Computed values

| Compound | Space group | Method | Density of states within about 0.2 eV of the Fermi level [states/eV per atom] |
|---|---|---|---|
| NbW5Mo | Fmm2, #42 | optB88-vdW | 0.441 |